Simulation summary

| crystal | symmetry | system | theory | remark | result |
|---|---|---|---|---|---|
| NaCaVCl6 | P-31c | - | r2SCAN+U+rVV10 shifted to the HSE06 gap | - | absorption threshold for vertical transitions at α = 1 μm⁻¹ 3.09 eV; theoretical excess of the optical onset over the energy gap 0.11 eV; absorption threshold for vertical transitions at α = 10 μm⁻¹ 4.00 eV; coefficient of direct absorption for 589 nm light 0.00 per μm; ideal PCE at 0.5 μm absorber thickness (direct transitions only) 1.8 % |
| C8H8Br2CdN2S2 | P-1 | - | r2SCAN+rVV10 | - | ratio of bulk modulus to shear modulus 2.18; vl 2.96 km s⁻¹; sound velocity vT (shear mode) 1.58 km s⁻¹; average sound speed v_avg 1.76 km s⁻¹; Debye characteristic temperature 222 K; κ_min 0.61 W/mK |
| BaCuZn2 | Cmcm | +3% biaxial strain in the (100) plane | r2SCAN | - | E(ε) − E(0) 9.075 meV/atom; average in-plane stress (tensile positive) 1.839 GPa |
| orthorhombic NiGe | - | dilute Bi impurity | r2SCAN | it replaces Ge | ΔH_soln (at solute saturation) 1.38 eV; solute relaxation volume 11.7 Å³ per solute atom |
| orthorhombic Ba2ZnAs2(110)/fergusonite GdNbO4(22-1) heterointerface, fit 2 | - | - | r2SCAN+rVV10 with HSE06 band edges | 4f levels left out | valence band lineup (film measured from the substrate) 4.32 eV; conduction band lineup (film measured from the substrate) 0.251 eV |
| BaGeAs2O8 | C2/m | - | HSE06+BSE | - | binding energy Eb of the lowest-energy direct exciton 0.729 eV; lowest dipole-allowed exciton energy 4.491 eV; n at 589 nm including e–h interaction 1.846 |
| Rh2NiAl3 | P4/mmm | (110) surface, 6.3 Å film | PBEsol | - | work function Φ 4.88 eV |
| Ag5Sb | Cmmm | - | r2SCAN | - | optical dielectric constant (real part, 633 nm) -8.6; imaginary dielectric function ε2(633 nm) 15 |
| Ba2ZnF8 | C2/m | - | r2SCAN and HSE06 | has imaginary modes | optical dielectric constant 3.26; refractive index 1.80; optical birefringence 0.464; reflectivity below the band gap 0.082; electronic polarizability 16.6 Å³ per formula unit; largest ωLO among the polar modes 562 1/cm |
| Sr3SnTe4 | P4/mmm | - | HSE06 + SOC | - | intrinsic Saa(600 K) 18 uV/K; intrinsic Saa(900 K) -17 uV/K |
| SrCaMnTiO6 | P4mm | - | r2SCAN+U | - | spacing between the uppermost valence band and the next one of like spin 0.03 eV |
| ordered In0.25Al0.75P | P-43m | missing Al atom (v_Al) | r2SCAN with HSE06 band edges | - | no. of unpaired e⁻ (charge +3) 0.00; no. of unpaired e⁻ (charge +1) 0.00; no. of unpaired e⁻ (charge -1) 2; no. of unpaired e⁻ (charge -2) 1; no. of unpaired e⁻ (charge -3) 0.00 |
| Sr4SnTe5 | I4 | - | r2SCAN+rVV10 | - | avg. Bader vol. (Sr) 20.6 Å³; avg. Bader vol. (Sn) 27.5 Å³; avg. Bader vol. (Te) 50.7 Å³ |
| ilmenite-type TiSnO3 | R-3 | Sb-for-Sn substitution (Sb_Sn) | r2SCAN+rVV10 with HSE06 band edges | further charges may be stable | no. of unpaired e⁻ (charge +1) 0.00; no. of unpaired e⁻ (charge 0) 1 |
| Sr2CuCrO3S | P4/nmm | - | r2SCAN | - | average spin moment ms per Cr site including the moments it induces 3 Bohr magnetons |
| Sr2CdAs2 | Cmc2_1 | - | HSE06 | - | theoretical energy gap 1.25 eV |